Compound & Symmetry & System & Functional & Remark & Result & expt. \\
\hline
SrCa(CO$_{3}$)$_{2}$ & Pmc2$_{1}$, #26 & at T = 300 K & DFT-r2SCAN & - & cubic forces at classical thermal displacements percent of harmonic 13 & - \\
RbYbSe$_{2}$ & R$\bar{3}$m, #166 & biaxially strained by -0.5% in the (0001) plane & DFT-r2SCAN & 4f levels left out & energy relative to the unstrained cell 0.423 meV/atom; mean in-plane stress, positive in tension -0.457 GPa & - \\
CaNiO$_{3}$ & R$\bar{3}$c, #167 & - & DFT-HSE06 & - & sizes of the largest moments within atomic spheres (Ni) 0.77 μB; sizes of the largest moments within atomic spheres (O) 0.25 μB & - \\
monoclinic SrHfSi2O7 & P2_1/c, #14 & - & DFT-r2SCAN & - & formation energy -3.37 eV/atom & - \\
largely disordered MgRe on top of a-HfO$_{2}$ & - & - & r²SCAN with HSE06 band edges & a learned potential made the glass; doubtful & hole barrier 4.376 eV & - \\
Ni$_{3}$Rh$_{3}$GeAs$_{3}$ & P$\bar{6}$m2, #187 & - & DFT-r2SCAN & - & computed band gap 0.00 eV & - \\
Mn$_{3}$Si$_{2}$Te$_{6}$ (manganese silicon telluride) & P$\bar{3}$1c, #163 & - & r²SCAN+rVV10 & - & hole mass (in the ab plane) 0.78 m_e; hole mass (along c) 0.62 m_e & - \\
InGaZnO$_{4}$ (IGZO) & R3m, #160 & [11$\bar{2}$0]–[1$\bar{1}$00] shear strain: +1.5% & DFT-HSE06 & - & computed band gap 2.99 eV & unstrained InGaZnO4 (R-3m): band gap = 3.5 eV (single crystal) \\